Computed values

r2SCAN+DMFT at 600 K with a fixed double counting gives YCoSn intermetallic (Pnma) (double counting: fixed, bands: r2scan, kelvin: 600) a relative change in resistivity for a tenfold reduction in the assumed scattering rate of 74 %.